First-principles data

HSE06 run on CsRbBr4 [C2/m] finished: calculated band gap = 3.09 eV
r2SCAN run on Sc4NiRu3 [P4/mmm] finished: states at the Fermi level = 0.43 per eV per atom
r²SCAN+U run on La2CuCoO6 [P21/c] finished: magnetic moment = 0.20 μB/atom
r2SCAN run on Sc2CoP [Amm2] finished: density = 4.46 g/cm³, energy above competing phases = 36 meV/atom, cohesive energy = 5.00 eV/atom, states at Fermi level = 0.44 per eV per atom
r2SCAN run on La2MgPd4Al3 [P-4m2] finished: states at the Fermi level = 0.68 per eV per atom
r2SCAN run on TiPd9In2 [P4/mmm] finished: bulk modulus = 170 GPa
r2SCAN run on SnGe4O9 [C2] finished: energy above hull = 73 meV/atom, cohesive energy = 4.86 eV/atom, density = 5.13 g/cm³, formation energy with spin-orbit coupling = -1.688 eV/atom
r2SCAN run on V2Ru5SiB2 [P4/mbm] finished: magnetic moment = 0.09 μB/atom
HSE06 run on lithium hexafluorotantalate [R-3], (11-26) slab, outermost layer a half layer of F, subsurface F, a half layer of F and LiTa, from the bulk band edges finished: surface electron affinity = 3.47 eV
HSE06 run on CsRbCu2ZrSe4 [P2] finished: calculated least direct gap = 3.00 eV, calculated band gap with spin-orbit coupling = 2.63 eV
r2SCAN run on Na2BaSi2O6 [P21] finished: shear modulus = 30.5 GPa, Young's modulus = 78.7 GPa, Poisson ratio = 0.29, density = 3.60 g/cm³, hydrostatic bulk modulus = 61.1 GPa, universal anisotropy index = 0.68
r²SCAN + spin-orbit coupling run on anti-Ruddlesden-Popper Sr4P2O [I4/mmm], electrons finished: Seebeck coefficient at 600 K (doping 1e+18 per cm³) = -456 μV/K, Seebeck coefficient at 600 K (doping 1e+19 per cm³) = -262 μV/K, Seebeck coefficient at 600 K (doping 1e+20 per cm³) = -101 μV/K
PBEsol run on YNiGe2 [Cmcm], (001) slab, film 6.2 angstroms in thickness finished: work function = 4.25 eV
r²SCAN with HSE06's shift run on GeSbSe glass (atomic ratio Ge:Sb:Se = 44:19:37) (remark: a learned potential made the glass) finished: refractive index at 1550 nm = 4.228
r2SCAN run on YVSi [P4/nmm] (remark: metallic, and in good metals electrons carry most of the heat) finished: bulk over shear modulus = 1.71, longitudinal sound speed = 6.08 km/s, transverse sound speed = 3.49 km/s, mean sound speed = 3.87 km/s, Debye temperature = 432 K, minimum lattice thermal conductivity = 1.0 W/(m K)
r²SCAN+rVV10 with HSE06 band edges run on Mo0.5W0.5Te2/WSe2 bilayer (remark: this method failed a lab check: barrier for holes) finished: hole barrier from the lower sheet into the upper = -0.284 eV